Simulation summary

With r2SCAN+rVV10, we obtain for 1T-SiTe2 [P-3m1] a wavelength (dip in reflectance) of 520 nm and a reflectance (dip in reflectance) of 30 %.
With DFT (r2SCAN), we obtain for TiNb2C3 [C2/m] a wavelength (dip in reflectance) of 530 nm and a reflectance (dip in reflectance) of 34 %.
With DFT (r2SCAN), we obtain for Sr2AgAu3In4 [P-4m2] a wavelength (dip in reflectance) of 740 nm and a reflectance (dip in reflectance) of 63 %.
Calculations on Fe2Pd2Pt [Immm] with DFT (r2SCAN) yield a wavelength (dip in reflectance) of 690 nm and a reflectance (dip in reflectance) of 57 %.
Calculations on Fe6Co2N [I4/mmm] with DFT (r2SCAN) yield a wavelength (dip in reflectance) of 410 nm and a reflectance (dip in reflectance) of 51 %.
With r2SCAN+rVV10, we obtain for Ba3Pt2 [R-3m] a wavelength (dip in reflectance) of 600 nm and a reflectance (dip in reflectance) of 22 %.
With DFT (r2SCAN), we obtain for TbCuAs2 [P4/nmm] a wavelength (dip in reflectance) of 480 nm and a reflectance (dip in reflectance) of 38 %.
Calculations on CaPt3P [I4mm] with DFT (r2SCAN) yield a wavelength (dip in reflectance) of 500 nm and a reflectance (dip in reflectance) of 44 %.
Calculations on ScRuRhSi2 [I-4m2] with DFT (r2SCAN) yield a wavelength (dip in reflectance) of 670 nm and a reflectance (dip in reflectance) of 50 %.
With DFT (r2SCAN), we obtain for SrZn2AlSn [I4mm] a wavelength (dip in reflectance) of 700 nm and a reflectance (dip in reflectance) of 47 %.
With DFT (r2SCAN), we obtain for Mg3RhAl3Si2 [P-62m] a wavelength (dip in reflectance) of 470 nm and a reflectance (dip in reflectance) of 49 %.
With DFT (r2SCAN), we obtain for Y6GeS5 [C2/m] a wavelength (dip in reflectance) of 610 nm and a reflectance (dip in reflectance) of 13 %.
With DFT (r2SCAN), we obtain for Y4GeSe3 [Cmmm] a wavelength (dip in reflectance) of 720 nm and a reflectance (dip in reflectance) of 19 %.
With DFT (r2SCAN), we obtain for BaLaCuSi3 [Fmmm] a wavelength (dip in reflectance) of 540 nm and a reflectance (dip in reflectance) of 42 %.
With DFT (r2SCAN), we obtain for Sr2AgAu6Zn [C2/m] a wavelength (dip in reflectance) of 740 nm and a reflectance (dip in reflectance) of 58 %.
Calculations on La4Au3Sb8 [P-4m2] with r2SCAN+rVV10 yield a wavelength (dip in reflectance) of 740 nm and a reflectance (dip in reflectance) of 44 %.
With DFT (r2SCAN), we obtain for Mg3IrGa [Pmmn] a wavelength (dip in reflectance) of 630 nm and a reflectance (dip in reflectance) of 53 %.
Calculations on La2AuSn3 [Fmmm] with DFT (r2SCAN) yield a wavelength (dip in reflectance) of 500 nm and a reflectance (dip in reflectance) of 46 %.
Calculations on YMg4Au5 [P4/mmm] with DFT (r2SCAN) yield a wavelength (dip in reflectance) of 620 nm and a reflectance (dip in reflectance) of 74 %.
Calculations on TiPt3 [Pmmn] with DFT (r2SCAN) yield a wavelength (dip in reflectance) of 680 nm and a reflectance (dip in reflectance) of 55 %.
With DFT (r2SCAN), we obtain for Ti6PdSb2 [P-62m] a wavelength (dip in reflectance) of 450 nm and a reflectance (dip in reflectance) of 47 %.
With DFT (r2SCAN), we obtain for ErOs2 [P63/mmc] a wavelength (dip in reflectance) of 480 nm and a reflectance (dip in reflectance) of 56 %.
With DFT (r2SCAN), we obtain for Sr2RhCu3Sb4 [P-4m2] a wavelength (dip in reflectance) of 530 nm and a reflectance (dip in reflectance) of 38 %.
With DFT (r2SCAN), we obtain for Hf2TaC3 [Pnma] a wavelength (dip in reflectance) of 660 nm and a reflectance (dip in reflectance) of 26 %.